YbZnIn (P63/mmc) was studied in r²SCAN, where its modulus of elasticity in shear equals 38.0 GPa, its Young's modulus equals 92.4 GPa, its ν equals 0.21, its volumetric mass density equals 8.62 g/cc, its K equals 50.8 GPa and its universal anisotropy factor A$_U$ equals 0.45.
Within r²SCAN, TaMnRuRh (F$\bar{4}$3m) is found to have a modulus of elasticity in shear of 108 GPa, a Young's modulus of 279 GPa, a ν of 0.30, a volumetric mass density of 12.3 g/cc, a K of 232 GPa and a universal anisotropy factor A$_U$ of 0.13.
Within r2SCAN+rVV10, InPb$_2$Bi (P4/mmm) is found to have a modulus of elasticity in shear of 9 GPa and a Young's modulus of 26 GPa.
Within r²SCAN, Ba2Pt4AuGa3 (P-4m2) is found to have a modulus of elasticity in shear of 15.8 GPa, a Young's modulus of 45.0 GPa, a ν of 0.42, a volumetric mass density of 11.4 g/cc, a K of 97.6 GPa and a universal anisotropy factor A$_U$ of 3.3.
MnSb$_2$O$_6$ (P$\bar{3}$1m) was studied in r2SCAN+U, where its modulus of elasticity in shear equals 59.9 GPa, its Young's modulus equals 156 GPa, its ν equals 0.30, its volumetric mass density equals 5.96 g/cc, its K equals 117 GPa and its universal anisotropy factor A$_U$ equals 0.77.
Within r²SCAN, Ag2TeO3 (P21/c) is found to have a modulus of elasticity in shear of 8.4 GPa, a Young's modulus of 23.5 GPa, a ν of 0.40, a volumetric mass density of 7.09 g/cc, a K of 36.5 GPa and a universal anisotropy factor A$_U$ of 1.3.
BaRh$_2$Sn (R$\bar{3}$m) was studied in r²SCAN, where its modulus of elasticity in shear equals 28.1 GPa, its Young's modulus equals 73.7 GPa, its ν equals 0.31, its volumetric mass density equals 7.57 g/cc, its K equals 60.5 GPa and its universal anisotropy factor A$_U$ equals 2.1.
Within r²SCAN, La$_3$Zn$_2$In$_4$ (C2/m) is found to have a modulus of elasticity in shear of 36.5 GPa, a Young's modulus of 90.4 GPa, a ν of 0.24, a volumetric mass density of 6.89 g/cc, a K of 55.4 GPa and a universal anisotropy factor A$_U$ of 1.0.